Simulation summary

O3 Ti1 Tl2 in Cmcm, #63 | DFT-PBE | volume of the unit cell (Z = 4) 423.6 Å³ | volume per atom 17.65 Å³
ordered LiTa0.5Nb0.5Se2 in P-6m2, #187 | r2SCAN+rVV10 | cell volume V 143.7 Å³ | number of atoms in the cell 8